DFT-r2SCAN predicts that V2Te2O9 (P2_1/c, no. 14) has a K/μ of 1.19, a longitudinal sound velocity of 3.90 km s⁻¹, a transverse sound velocity of 2.46 km s⁻¹, a Debye-averaged speed of sound of 2.70 km s⁻¹, a Debye temperature (ΘD) of 338 K and a theoretical minimum κL of 0.87 W/m-K.
DFT-r2SCAN gives InGa5Sb6 (R3, no. 146) (+2% biaxial strain in the (0001) plane) (remark: without LO-TO splitting) a maximum zone-center phonon frequency (no LO-TO splitting) of 209 1/cm.
DFT-PBEsol gives Pd7Cd (Fm-3m) (-1.2% uniaxial strain along [110]) a lowest zone-centre optic mode frequency (negative when imaginary) of 94.99 1/cm.
DFT-r2SCAN predicts that MgIr3B2 (P6/mmm) has a zz component of the Mg electric-field-gradient tensor in its principal axis system of -0.16 ×10²¹ V/m², an EFG asymmetry parameter η at the Mg site of 0.00, a Mg quadrupolar coupling constant CQ (absolute value) of 0.786 MHz, a highest zero-field quadrupole resonance frequency of the Mg nuclei of 0.236 MHz and an EFG asymmetry parameter η at the B site of 0.00.
rMS-RPBEl gives a film with its surfaces parallel to the (10-10) planes of Ca2Au6Sb (about 11 Å thick (on the ordered crystal's own axes)) a DOS within ~0.2 eV of EF of 0.329 states/eV per atom.
DFT-PBEsol gives BaFCl (P4/nmm, no. 129) a lowest zone-centre optic mode frequency (negative when imaginary) of 80.26 1/cm.
DFT-r2SCAN gives VNi5Al4 (P4/mmm, no. 123) a 3d orbital population per V atom (occupied states) of 3.9, a centre of gravity of the occupied V 3d states with respect to the Fermi energy of -2.12 eV, a 3d orbital population per Ni atom (occupied states) of 8.9, a centre of gravity of the occupied Ni 3d states with respect to the Fermi energy of -2.50 eV, a 3p orbital population per Al atom (occupied states) of 2.4 and a centre of gravity of the occupied Al 3p states with respect to the Fermi energy of -4.56 eV.
r2SCAN+U predicts that ZnNiScO4 (C2/c, no. 15) (at 300 K) has a phonon frequency below which 50% of the heat is carried for a grain size of 100 nm of 92 1/cm and a phonon frequency below which 90% of the heat is carried for a grain size of 100 nm of 244 1/cm.
r2SCAN+U shifted to the HSE06 gap predicts that Ac4NiGa3O12 (I4/mmm, no. 139) has a real part of the refractive index at 589 nm with the electric field perpendicular to c of 2.44 and a n (E ∥ c, λ = 589 nm) of 2.62.
DFT-r2SCAN predicts that Ta2Au (I4/mmm, no. 139) has a Ta 5d partial density of states at the Fermi level per eV per Ta atom of 0.60 and an Au 5d partial density of states at the Fermi level per eV per Au atom of 0.10.
DFT-HSE06 predicts that Ba2Mg3CdSb4 (C222, no. 21) has an electron effective mass of 0.28 mₑ.
TASK predicts that In2GaN2As (P3m1, no. 156) (+4.5% shear strain between [1-100] and [11-20]) has a DOS within ~0.2 eV of EF of 0.055 states/eV per atom.
DFT-r2SCAN predicts that Au2SeS4 (P2_1/m, no. 11) has a ΔHf of 0.0 eV/atom.
DFT-r2SCAN gives CaRu2O6 (P-31m, no. 162) a lattice vibrational free energy at 50 K of 68 meV atom⁻¹, a lattice vibrational free energy at 100 K of 67 meV atom⁻¹, a lattice vibrational free energy at 200 K of 59 meV atom⁻¹, a lattice vibrational free energy at 298 K of 44 meV atom⁻¹, a lattice vibrational free energy at 600 K of -39 meV atom⁻¹ and a lattice vibrational free energy at 1000 K of -203 meV atom⁻¹.
DFT-r2SCAN predicts that Sn3GeO5 (P21) has a mean on-site interatomic force constant (IFC) for Sn of 153 N/m, a mean on-site interatomic force constant (IFC) for Ge of 527 N/m and a mean on-site interatomic force constant (IFC) for O of 191 N/m.
r2SCAN, for the best-conducting or the mean polarisation gives Cu15Zn8GeS24 (P3m1, no. 156) (wavelength: 555, thickness: 200) a lowest plasmon energy for the most conductive or the average polarisation of 1.94 eV.